Computed values

Calculations on antisite molybdenum on the yttrium sublattice in Y2Mo4O15 (yttrium molybdenum oxide) [P21/c, no. 14] with r2SCAN with HSE06 band edges (remark: further charges may be stable) yield a free-to-bound emission linewidth at 300 K (electron capture in charge state +2) of 0.59 eV.